| formula | space group | theory | remark | result |
|---|---|---|---|---|
| ZnGa2Te3S | P1 | r2SCAN+rVV10 and r2SCAN | signs depend on the cell's orientation | piezoelectric strain tensor component d11 -1.3 pC/N; piezoelectric strain tensor component d12 0.6 pC/N; piezoelectric strain tensor component d13 0.3 pC/N; piezoelectric strain tensor component d14 -1.6 pC/N; piezoelectric strain tensor component d15 -2.6 pC/N; piezoelectric strain tensor component d16 0.1 pC/N |
| AgCu3In4Te8 | P1 | r2SCAN+rVV10 and r2SCAN | signs depend on the cell's orientation | piezoelectric strain tensor component d31 -0.1 pC/N; piezoelectric strain tensor component d32 0.0 pC/N; piezoelectric strain tensor component d33 0.1 pC/N; piezoelectric strain tensor component d34 -0.1 pC/N; piezoelectric strain tensor component d35 -1.3 pC/N; piezoelectric strain tensor component d36 -0.4 pC/N |
| AgScV2O7 | C2 | r2SCAN | signs depend on the cell's orientation | piezoelectric strain tensor component d34 4.0 pC/N; piezoelectric strain tensor component d36 -5.9 pC/N |
| MgGa2GeN4 | I-42m | r2SCAN | signs depend on the cell's orientation | piezoelectric strain tensor component d14 -2.8 pC/N; piezoelectric strain tensor component d36 -4.2 pC/N |
| Ba5Mo2O10 | Cc | r2SCAN+U and PBEsol+U | signs depend on the cell's orientation | piezoelectric strain tensor component d11 9.8 pC/N; piezoelectric strain tensor component d12 2.5 pC/N; piezoelectric strain tensor component d13 -7.6 pC/N; piezoelectric strain tensor component d15 13.4 pC/N; piezoelectric strain tensor component d24 11.6 pC/N; piezoelectric strain tensor component d26 -12.9 pC/N |
| FeAlTiO5 | Cmc21 | r2SCAN+U and HSE06 | signs depend on the cell's orientation | piezoelectric strain tensor component d15 -0.5 pC/N; piezoelectric strain tensor component d24 3.5 pC/N; piezoelectric strain tensor component d31 1.1 pC/N; piezoelectric strain tensor component d32 -1.2 pC/N; piezoelectric strain tensor component d33 0.1 pC/N |
| orthorhombic germanium disulfide | Fdd2 | r2SCAN+rVV10 and r2SCAN | signs depend on the cell's orientation | piezoelectric strain tensor component d15 -1.3 pC/N; piezoelectric strain tensor component d24 -8.7 pC/N; piezoelectric strain tensor component d31 -2.1 pC/N; piezoelectric strain tensor component d32 1.1 pC/N; piezoelectric strain tensor component d33 -1.4 pC/N |